First-principles data

## sulphur trioxide [P2₁/c, No. 14]
r2SCAN+rVV10 results
cell volume: 203.2 Å³
number of atoms in the cell: 16

## K₂Ta₃Re₃Se₆ [P-6, No. 174]
r2SCAN+rVV10 results
cell volume (14 atoms): 320.9 Å³
volume per atom: 22.92 Å³

## In₂PSb [R3m, No. 160]
GGA-PBE results
cell volume (hexagonal axes): 375.7 Å³
number of formula units Z: 3
volume per atom: 31.31 Å³

## Al2AsSb [P3m1]
PBEsol+D3 results
cell volume: 103.9 Å³
number of formula units Z: 1
volume per atom: 25.98 Å³

## Na₃LiMn₂O₆ [C2/m, No. 12]
r2SCAN+U results
cell volume: 233.3 Å³
number of formula units Z: 2

## PtNi₄Al₅ [P4/m, No. 83]
EAM (force field) results
remark: doubtful: it relaxed to a cell whose proportions differ from the given one's by over 8%
cell volume (10 atoms): 137.2 Å³

## YHBrI [P6₃mc, No. 186]
vdW-DF-cx results
cell volume (Z = 2): 190.7 Å³

## germania [P4₁2₁2, No. 92]
r2SCAN+rVV10 results
cell volume: 167.9 Å³
number of atoms in the cell: 12

## Nd6IrO12 [R-3]
r²SCAN results
cell volume (hexagonal axes, 57 atoms): 866.4 Å³
volume per atom: 15.20 Å³

## LaAsS [Pnma, No. 62]
r2SCAN+D4 results
cell volume (12 atoms): 285.0 Å³

## barium calcium tantalate [P-3m1, No. 164]
HSE results
cell volume: 220.0 Å³
number of atoms in the cell: 15

## niobium metal [Pm-3n, No. 223]
GGA-PBEsol results
cell volume: 143.7 Å³
number of atoms in the cell: 8
volume per atom: 17.96 Å³